Computed values

crystal  symmetry  case  theory  remark  result
orthorhombic Sc4Bi3Se  Cmmm  -  r2SCAN meta-GGA  -  electron-phonon coupling parameter λep 0.24; percentage of the electron-phonon coupling constant λ from the three lowest branches 9 %; SC transition temperature (Tc) 0.00 K; Tc^aniso 0.00 K; Sommerfeld constant γ including the electron-phonon factor (1 + λ) 8.0 mJ/(K² mol of formula units); N_↑(EF) + N_↓(EF) 0.34 per eV per atom
monoclinic Ca4Nb2O9  P21/c  neutral O-site vacancy (V_{O})  HSE06 hybrid DFT  -  change in net spin moment caused by a single vacancy 0.00 μB
orthorhombic Pa2CHTe2  Ibam  -  r2SCAN meta-GGA  -  total magnetic moment per atom 0.17 μ_B/atom
trigonal PbBAsO5  P31  -  r2SCAN meta-GGA  -  Pb c-axis RMS displacement at 298 K 0.099 angstrom; u_rms,⊥c(Pb, 298 K) 0.109 angstrom; B c-axis RMS displacement at 298 K 0.075 angstrom; u_rms,⊥c(B, 298 K) 0.086 angstrom; As c-axis RMS displacement at 298 K 0.070 angstrom; u_rms,⊥c(As, 298 K) 0.084 angstrom
monoclinic C18H14BrNO  P21  -  r2SCAN+rVV10  -  average electron effective mass 2.00 m_e
monoclinic Pb2Ge3Si3  Pm  -  DFT (PBEsol)  -  polycrystalline transverse sound velocity 2.357 km s⁻¹; ΘD (elastic) 265.6 K
rhombohedral Ba2NH  R-3m  Na at the Ba position (Na_{Ba}), in the growth limit that most favours this defect  r2SCAN with HSE06 band edges  further charges may be stable  formation energy in the +2 charge state with the Fermi level at the valence band maximum -1.17 eV; formation energy in the +1 charge state with the Fermi level at the valence band maximum 0.02 eV; formation energy in the 0 charge state with the Fermi level at the valence band maximum 1.29 eV; formation energy in the -1 charge state with the Fermi level at the valence band maximum 2.04 eV
hexagonal Tb3Al  P63/mmc  -  linear response in r2SCAN  -  dimensionless e-ph coupling constant 0.95